First-principles data

Fe₂NbS₉Sr₃ (space group P3̄m1, No. 164)
functional: DFT (r2SCAN)
volume per atom: 21.4 Å3/atom

YPd2Al (space group P63/mmc)
functional: MS-PBEl
volume per atom: 18.8 Å3/atom

B₄Ru₃ (space group Immm, No. 71)
functional: DFT (r2SCAN)
volume per atom: 9.2 Å3/atom

BrCe₂N (space group P6₃/mmc, No. 194)
functional: DFT (r2SCAN)
volume per atom: 22.1 Å3/atom

Ca₃LiN₃Ni₂ (space group Cccm, No. 66)
functional: DFT (r2SCAN)
volume per atom: 14.9 Å3/atom

BeCSiTh₂ (space group P2₁/m, No. 11)
functional: DFT (r2SCAN)
volume per atom: 19.7 Å3/atom

Al₂Fe₅Os (space group Immm, No. 71)
functional: DFT (r2SCAN)
volume per atom: 12.4 Å3/atom

BGaZr₃ (space group Pm3̄m, No. 221)
functional: DFT (r2SCAN)
volume per atom: 19.3 Å3/atom

Br₈Fe₂RbSr (space group P1, No. 1)
functional: r2SCAN+U+rVV10
volume per atom: 33.6 Å3/atom

Mn6Ge2P (space group P-62m)
functional: MACE-MPA-0 (machine-learned potential)
volume per atom: 12.9 Å3/atom

BaBr₄Pb (space group P1̄, No. 2)
functional: r2SCAN+rVV10
volume per atom: 38.1 Å3/atom

V2W (space group P-3m1)
functional: DFT (r2SCAN)
volume per atom: 14.1 Å3/atom